trigonal Al1 Co3 Fe2 (space group P-3m1) / r²SCAN / cell volume 68.16 Å³ / number of atoms in the cell 6
tetragonal zirconia (space group P42/nmc) / MACE-MPA-0 (machine-learned potential) / cell volume (6 atoms) 70.57 Å³
hexagonal Ga1 In1 S2 (space group P-6m2) / LDA / cell volume 181.5 Å³ / number of formula units Z 2
InBPAs (space group P3m1) / r²SCAN / cell volume (4 atoms) 77.66 Å³ / volume per atom 19.42 Å³
lacunar spinel GaV4Se8 (space group F-43m) / r²SCAN / cell volume (52 atoms) 1063 Å³ / volume per atom 20.45 Å³
tetragonal Ca1 Lu1 Se2 (space group I41/amd) / r²SCAN / cell volume (Z = 4) 377.9 Å³
monoclinic Ge4 S1 Se2 Sn1 Te2 (space group C2/m) / PBEsol / cell volume (20 atoms) 475.9 Å³
tetragonal Cu1 Li1 O1 (space group I4/mmm) / MACE-MPA-0+D3(BJ) (machine-learned potential) / cell volume (Z = 8) 271.8 Å³
tetragonal Br6 Rb2 Zr1 (space group I4/m) / PBEsol / cell volume 600.9 Å³ / number of atoms in the cell 18
zircon-type dysprosium vanadate / PBEsol / cell volume 315.8 Å³ / number of atoms in the cell 24
tetragonal N4 Nb1 Ti4 (space group I4/m) / r²SCAN / cell volume (18 atoms) 191.9 Å³ / volume per atom 10.66 Å³
rhombohedral La1 Sb1 Te1 Y1 (space group R3m) / r2SCAN+rVV10 / cell volume (hexagonal axes, Z = 3) 380.6 Å³
orthorhombic scandium oxybromide (space group Pmmn) / rev-vdW-DF2 / cell volume (6 atoms) 122.0 Å³
Ba6ZrS8 (space group Fm-3m) / optB88-vdW / cell volume (Z = 4) 2018 Å³
TlSeS (space group C2) / r2SCAN+rVV10 / cell volume 321.8 Å³ / number of formula units Z 4 / volume per atom 26.82 Å³
rhombohedral ordered Si0.375Ge0.625 (space group R3m) / r²SCAN / cell volume (hexagonal axes, 24 atoms) 521.1 Å³ / volume per atom 21.71 Å³
orthorhombic Nb2 Pd1 (space group Fmmm) / PBEsol / cell volume 196.7 Å³ / number of atoms in the cell 12 / volume per atom 16.39 Å³
MgBe2H6 (space group Ibam) / r²SCAN / cell volume (Z = 4) 345.6 Å³ / volume per atom 9.600 Å³
rhombohedral P1 S4 Zr3 (space group R-3m) / r²SCAN / cell volume (hexagonal axes, 24 atoms) 541.2 Å³ / volume per atom 22.55 Å³
orthorhombic Ge1 Hf1 Nb1 O8 Ti1 (space group P222) / PBEsol / cell volume (12 atoms) 120.3 Å³
orthorhombic Au1 Fe1 Si2 (space group Pmn21) / PBE / cell volume (Z = 2) 114.9 Å³
monoclinic Ca2 Co1 La4 Ni3 (space group Cm) / HSE06 / cell volume (Z = 2) 533.1 Å³ / volume per atom 26.66 Å³
monoclinic F1 O3 Sb1 Se1 (space group P21/m) / r2SCAN+rVV10 / cell volume (12 atoms) 195.0 Å³ / volume per atom 16.25 Å³
orthorhombic Au1 Cu3 Li4 (space group Pmm2) / LDA / cell volume 103.6 Å³ / number of atoms in the cell 8 / volume per atom 12.95 Å³
tetragonal ordered Cd0.2Zn0.8O (space group I-4m2) / r²SCAN / cell volume (20 atoms) 251.7 Å³
orthorhombic Ga1 Hg2 I1 Te3 (space group Pmn21) / r2SCAN+rVV10 / cell volume (Z = 2) 484.8 Å³
YAgTe2 (space group C2/m) / r²SCAN / cell volume (16 atoms) 498.6 Å³
triclinic Bi1 H1 Rb1 (space group P-1) / r²SCAN / cell volume 201.0 Å³ / number of atoms in the cell 6
cubic cuprous oxide (space group Pn-3m) / rigid-ion Morse (force field) / cell volume (6 atoms) 77.87 Å³
L12 NbRu3 / TPSS / cell volume (4 atoms) 58.50 Å³ / volume per atom 14.63 Å³
tetragonal Ba1 Pt2 Zn4 (space group I4/mmm) / HSE03 / cell volume 249.6 Å³ / number of atoms in the cell 14
monoclinic Mg2 O6 Si1 Sn1 (space group Cc) / rigid-ion Morse (force field) / cell volume 440.2 Å³ / number of atoms in the cell 40